Computed values

| compound | space group | functional | remark | result |
|---|---|---|---|---|
| double half-Heusler InNi₂Ti₂Sb | - | HSE06 with spin–orbit coupling | - | conductivity-to-relaxation-time ratio (undoped, a direction, 300 K) 5.6e-05 ×10¹⁸ per Ω m s; conductivity-to-relaxation-time ratio (undoped, a direction, 600 K) 0.053 ×10¹⁸ per Ω m s; conductivity-to-relaxation-time ratio (undoped, a direction, 900 K) 0.64 ×10¹⁸ per Ω m s; ratio of c-axis electrical conductivity to relaxation time at 300 K without doping 5e-05 ×10¹⁸ per Ω m s; ratio of c-axis electrical conductivity to relaxation time at 600 K without doping 0.051 ×10¹⁸ per Ω m s; ratio of c-axis electrical conductivity to relaxation time at 900 K without doping 0.61 ×10¹⁸ per Ω m s |
| calcium dicarbide (CaC₂) | No. 139 | r2SCAN with spin–orbit coupling | - | σ/τ at zero doping and T = 900 K 0.00047 ×10¹⁸ per Ω m s |
| orthorhombic dicalcium silicide | - | HSE06 with spin–orbit coupling | - | conductivity-to-relaxation-time ratio (undoped, a direction, 600 K) 0.0054 ×10¹⁸ per Ω m s; conductivity-to-relaxation-time ratio (undoped, a direction, 900 K) 0.099 ×10¹⁸ per Ω m s; σbb/τ at zero doping and T = 600 K 0.0061 ×10¹⁸ per Ω m s; σbb/τ at zero doping and T = 900 K 0.11 ×10¹⁸ per Ω m s; ratio of c-axis electrical conductivity to relaxation time at 600 K without doping 0.0022 ×10¹⁸ per Ω m s; ratio of c-axis electrical conductivity to relaxation time at 900 K without doping 0.049 ×10¹⁸ per Ω m s |
| PtHfSi | No. 62 | r2SCAN with spin–orbit coupling | The undoped crystal's own electrons and holes change the coefficient by 10 μV/K or more up to 10²⁰ per cm³ at 300 K, up to 10²¹ at 600 K and up to 10²¹ at 900 K, and the second set's often at heavier doping and lower temperature too. Those values, of which some even have their sign reversed, hang on the overlap, and on giving electrons and holes the same relaxation time. HSE06 gives these bands no gap | σ/τ at zero doping and T = 300 K 17 ×10¹⁸ per Ω m s; σ/τ at zero doping and T = 600 K 23 ×10¹⁸ per Ω m s; σ/τ at zero doping and T = 900 K 30 ×10¹⁸ per Ω m s |
| Ge₃As₂Se₆ | No. 166 | HSE06 with spin–orbit coupling | - | conductivity-to-relaxation-time ratio (undoped, a direction, 300 K) 0.00036 ×10¹⁸ per Ω m s; conductivity-to-relaxation-time ratio (undoped, a direction, 600 K) 0.11 ×10¹⁸ per Ω m s; conductivity-to-relaxation-time ratio (undoped, a direction, 900 K) 0.84 ×10¹⁸ per Ω m s |
| CdSnAsP | R3m | r2SCAN with spin–orbit coupling | The undoped crystal's own electrons and holes change the coefficient by 10 μV/K or more up to 10²⁰ per cm³ at 300 K, up to 10²⁰ at 600 K and up to 10²⁰ at 900 K, and the second set's often at heavier doping and lower temperature too. Those values, of which some even have their sign reversed, hang on the overlap, and on giving electrons and holes the same relaxation time. r2SCAN can close a real gap. HSE06 gives these bands a gap of 0.05 eV | σ/τ at zero doping and T = 300 K 3.6 ×10¹⁸ per Ω m s; σ/τ at zero doping and T = 600 K 7.9 ×10¹⁸ per Ω m s; σ/τ at zero doping and T = 900 K 13 ×10¹⁸ per Ω m s |
| Sr₂Ba₃Si₂N₆ | No. 15 | r2SCAN with spin–orbit coupling | - | σ/τ at zero doping and T = 900 K 0.00027 ×10¹⁸ per Ω m s |
| Al₂SbAs | No. 115 | r2SCAN with spin–orbit coupling | The undoped crystal's own electrons and holes change the coefficient by 10 μV/K or more up to 10¹⁸ per cm³ at 900 K, and the second set's often at heavier doping and lower temperature too. Those values hang on the gap, and on giving electrons and holes the same relaxation time. r2SCAN usually makes a gap too narrow. HSE06 gives these bands a gap of 1.14 eV | σ/τ at zero doping and T = 600 K 0.00036 ×10¹⁸ per Ω m s; σ/τ at zero doping and T = 900 K 0.014 ×10¹⁸ per Ω m s |
| W₂CuLaO₈ | No. 2 | r2SCAN with spin–orbit coupling | The undoped crystal's own electrons and holes change the coefficient by 10 μV/K or more up to 10¹⁸ per cm³ at 900 K, and the second set's often at heavier doping and lower temperature too. Those values hang on the gap, and on giving electrons and holes the same relaxation time. r2SCAN usually makes a gap too narrow. HSE06 gives these bands a gap of 2.64 eV | electrical conductivity per relaxation time σ/τ of the undoped material in its most conductive direction at 900 K 0.0017 ×10¹⁸ per Ω m s; undoped electrical conductivity over relaxation time along the second principal axis at 900 K 0.00088 ×10¹⁸ per Ω m s; lowest principal conductivity over scattering time at 900 K without doping 0.00035 ×10¹⁸ per Ω m s |
| GaAgTeSe | No. 24 | r2SCAN with spin–orbit coupling | The undoped crystal's own electrons and holes change the coefficient by 10 μV/K or more up to 10¹⁸ per cm³ at 900 K, and the second set's often at heavier doping and lower temperature too. Those values hang on the gap, and on giving electrons and holes the same relaxation time. r2SCAN usually makes a gap too narrow. HSE06 gives these bands a gap of 1.18 eV | σ/τ at zero doping and T = 600 K 0.0030 ×10¹⁸ per Ω m s; σ/τ at zero doping and T = 900 K 0.059 ×10¹⁸ per Ω m s |
| CuYCaSe₂S | No. 63 | r2SCAN with spin–orbit coupling | - | conductivity-to-relaxation-time ratio (undoped, a direction, 600 K) 2.2e-05 ×10¹⁸ per Ω m s; conductivity-to-relaxation-time ratio (undoped, a direction, 900 K) 0.0032 ×10¹⁸ per Ω m s; σbb/τ at zero doping and T = 600 K 1.1e-05 ×10¹⁸ per Ω m s; σbb/τ at zero doping and T = 900 K 0.0015 ×10¹⁸ per Ω m s; ratio of c-axis electrical conductivity to relaxation time at 600 K without doping 1e-05 ×10¹⁸ per Ω m s; ratio of c-axis electrical conductivity to relaxation time at 900 K without doping 0.0012 ×10¹⁸ per Ω m s |
| Al₈C₃N₄ | No. 166 | HSE06 with spin–orbit coupling | - | σ/τ at zero doping and T = 300 K 47 ×10¹⁸ per Ω m s; σ/τ at zero doping and T = 600 K 47 ×10¹⁸ per Ω m s; σ/τ at zero doping and T = 900 K 48 ×10¹⁸ per Ω m s |
| Sn₂AgLi₂ | No. 141 | r2SCAN with spin–orbit coupling | The undoped crystal's own electrons and holes change the coefficient by 10 μV/K or more up to 10²¹ per cm³ at 300 K, up to 10²¹ at 600 K and up to 10²¹ at 900 K, and the second set's often at heavier doping and lower temperature too. Those values hang on the overlap, and on giving electrons and holes the same relaxation time. r2SCAN can close a real gap | conductivity-to-relaxation-time ratio (undoped, a direction, 300 K) 430 ×10¹⁸ per Ω m s; conductivity-to-relaxation-time ratio (undoped, a direction, 600 K) 430 ×10¹⁸ per Ω m s; conductivity-to-relaxation-time ratio (undoped, a direction, 900 K) 430 ×10¹⁸ per Ω m s; ratio of c-axis electrical conductivity to relaxation time at 300 K without doping 280 ×10¹⁸ per Ω m s; ratio of c-axis electrical conductivity to relaxation time at 600 K without doping 270 ×10¹⁸ per Ω m s; ratio of c-axis electrical conductivity to relaxation time at 900 K without doping 270 ×10¹⁸ per Ω m s |
| In₂Ag₂Se₃S | No. 5 | r2SCAN with spin–orbit coupling | The undoped crystal's own electrons and holes change the coefficient by 10 μV/K or more up to 10¹⁸ per cm³ at 600 K and up to 10¹⁹ at 900 K, and the second set's often at heavier doping and lower temperature too. Those values, of which some even have their sign reversed, hang on the gap, and on giving electrons and holes the same relaxation time. r2SCAN usually makes a gap too narrow. HSE06 gives these bands a gap of 1.15 eV | σ/τ at zero doping and T = 600 K 0.0086 ×10¹⁸ per Ω m s; σ/τ at zero doping and T = 900 K 0.13 ×10¹⁸ per Ω m s |
| Cu2CdGeTe3Se | Cm | HSE06 with spin–orbit coupling | - | σ/τ at zero doping and T = 300 K 3.6e-05 ×10¹⁸ per Ω m s; σ/τ at zero doping and T = 600 K 0.018 ×10¹⁸ per Ω m s; σ/τ at zero doping and T = 900 K 0.19 ×10¹⁸ per Ω m s |
| GaCd₂AgTe₄ | No. 121 | HSE06 with spin–orbit coupling | - | conductivity-to-relaxation-time ratio (undoped, a direction, 600 K) 3e-05 ×10¹⁸ per Ω m s; conductivity-to-relaxation-time ratio (undoped, a direction, 900 K) 0.0026 ×10¹⁸ per Ω m s; ratio of c-axis electrical conductivity to relaxation time at 600 K without doping 3.1e-05 ×10¹⁸ per Ω m s; ratio of c-axis electrical conductivity to relaxation time at 900 K without doping 0.0026 ×10¹⁸ per Ω m s |
| Ag₂BaSe₂ | No. 164 | HSE06 with spin–orbit coupling | - | conductivity-to-relaxation-time ratio (undoped, a direction, 900 K) 0.00036 ×10¹⁸ per Ω m s; ratio of c-axis electrical conductivity to relaxation time at 900 K without doping 0.00033 ×10¹⁸ per Ω m s |
| BiAsSe₃ | No. 11 | HSE06 with spin–orbit coupling | - | σ/τ at zero doping and T = 600 K 0.0097 ×10¹⁸ per Ω m s; σ/τ at zero doping and T = 900 K 0.15 ×10¹⁸ per Ω m s |
| Sn₄Li₅Na | No. 160 | r2SCAN with spin–orbit coupling | The undoped crystal's own electrons and holes change the coefficient by 10 μV/K or more up to 10²¹ per cm³ at 300 K, up to 10²¹ at 600 K and up to 10²¹ at 900 K, and the second set's often at heavier doping and lower temperature too. Those values, of which some even have their sign reversed, hang on the overlap, and on giving electrons and holes the same relaxation time. r2SCAN can close a real gap. HSE06 gives these bands no gap | σ/τ at zero doping and T = 300 K 150 ×10¹⁸ per Ω m s; σ/τ at zero doping and T = 600 K 150 ×10¹⁸ per Ω m s; σ/τ at zero doping and T = 900 K 150 ×10¹⁸ per Ω m s |
| Ca2ZnPN | P21/m | HSE06 with spin–orbit coupling | - | electrical conductivity per relaxation time σ/τ of the undoped material in its most conductive direction at 900 K 0.00086 ×10¹⁸ per Ω m s; undoped electrical conductivity over relaxation time along the second principal axis at 900 K 0.00015 ×10¹⁸ per Ω m s; lowest principal conductivity over scattering time at 900 K without doping 0.00011 ×10¹⁸ per Ω m s |
| SnBiAgS₃ | No. 11 | r2SCAN with spin–orbit coupling | The undoped crystal's own electrons and holes change the coefficient by 10 μV/K or more up to 10¹⁸ per cm³ at 900 K, and the second set's often at heavier doping and lower temperature too. Those values hang on the gap, and on giving electrons and holes the same relaxation time. r2SCAN usually makes a gap too narrow. HSE06 gives these bands a gap of 1.23 eV | electrical conductivity per relaxation time σ/τ of the undoped material in its most conductive direction at 600 K 0.0016 ×10¹⁸ per Ω m s; electrical conductivity per relaxation time σ/τ of the undoped material in its most conductive direction at 900 K 0.057 ×10¹⁸ per Ω m s; undoped electrical conductivity over relaxation time along the second principal axis at 600 K 0.0013 ×10¹⁸ per Ω m s; undoped electrical conductivity over relaxation time along the second principal axis at 900 K 0.047 ×10¹⁸ per Ω m s; lowest principal conductivity over scattering time at 600 K without doping 0.00045 ×10¹⁸ per Ω m s; lowest principal conductivity over scattering time at 900 K without doping 0.018 ×10¹⁸ per Ω m s |
| Cs2AgInCl6 double perovskite | Fm-3m | r2SCAN with spin–orbit coupling | - | σ/τ at zero doping and T = 900 K 0.00081 ×10¹⁸ per Ω m s |
| Ca₃SrSi₂ | No. 26 | r2SCAN with spin–orbit coupling | The undoped crystal's own electrons and holes change the coefficient by 10 μV/K or more up to 10¹⁸ per cm³ at 600 K and up to 10¹⁹ at 900 K, and the second set's often at heavier doping and lower temperature too. Those values, of which some even have their sign reversed, hang on the gap, and on giving electrons and holes the same relaxation time. r2SCAN usually makes a gap too narrow. HSE06 gives these bands a gap of 0.81 eV | conductivity-to-relaxation-time ratio (undoped, a direction, 600 K) 0.020 ×10¹⁸ per Ω m s; conductivity-to-relaxation-time ratio (undoped, a direction, 900 K) 0.30 ×10¹⁸ per Ω m s; σbb/τ at zero doping and T = 600 K 0.0046 ×10¹⁸ per Ω m s; σbb/τ at zero doping and T = 900 K 0.077 ×10¹⁸ per Ω m s; ratio of c-axis electrical conductivity to relaxation time at 600 K without doping 0.0095 ×10¹⁸ per Ω m s; ratio of c-axis electrical conductivity to relaxation time at 900 K without doping 0.13 ×10¹⁸ per Ω m s |
| LiSrBi | Pnma | r2SCAN with spin–orbit coupling | The undoped crystal's own electrons and holes change the coefficient by 10 μV/K or more up to 10¹⁸ per cm³ at 600 K and up to 10¹⁹ at 900 K, and the second set's often at heavier doping and lower temperature too. Those values hang on the gap, and on giving electrons and holes the same relaxation time. r2SCAN usually makes a gap too narrow | σ/τ at zero doping and T = 300 K 0.00029 ×10¹⁸ per Ω m s; σ/τ at zero doping and T = 600 K 0.060 ×10¹⁸ per Ω m s; σ/τ at zero doping and T = 900 K 0.48 ×10¹⁸ per Ω m s |